Calculated properties

orthorhombic ErMn2In2Al8 (Cmcm)
functional: DFT (PBE)
unit cell volume: 897.0 Å³
number of atoms in the cell: 52

monoclinic Ag2ThI8 (C2/m)
functional: r2SCAN+rVV10
cell volume V (Z = 2): 938.5 Å³

tetragonal MoCu2 (I4/mmm)
functional: r2SCAN meta-GGA
unit-cell volume (Z = 2): 77.12 Å³

trigonal Y3GeS2 (P-3m1)
functional: r2SCAN meta-GGA
unit cell volume (Z = 1): 137.1 Å³
volume per atom: 22.85 Å³

CsKLiSb (P21/m)
functional: DFT (PBEsol)
conventional cell volume (8 atoms): 300.7 Å³

tetragonal MnNiGa2 (I4/mmm)
functional: r2SCAN meta-GGA
unit cell volume (8 atoms): 104.6 Å³

orthorhombic Nb6MoW (Cmmm)
functional: SOGGA
unit cell volume: 268.1 Å³
number of formula units Z: 2
volume per atom: 16.76 Å³

triclinic ReSb4 (P-1)
functional: DFT (PBEsol)
unit cell volume: 260.3 Å³
number of atoms in the cell: 10